Simulation summary

Crystal; Symmetry; Functional; Result
ZnHgNa2F8; P-1, No. 2; r2SCAN; total spin moment 0.00 μB per formula unit
BaBr6; I4/mcm, No. 140; r2SCAN; total spin moment 0.00 μB/formula unit